Calculated properties

With r2SCAN, we obtain for FeZn2 (space group Cmcm) a cell volume V (Z = 4) of 157.0 Å³. With r2SCAN, we obtain for ordered In0.8Ga0.2P (space group I-4) a cell volume V (20 atoms) of 491.0 Å³ and a volume per atom of 24.55 Å³. Calculations on ordered BaHf0.5Zr0.5S3 (space group P-3m1) with PBE yield a cell volume V (10 atoms) of 258.7 Å³. Calculations on In9Ir4La11 (space group Cmmm) with r2SCAN yield a cell volume V (48 atoms) of 1340 Å³.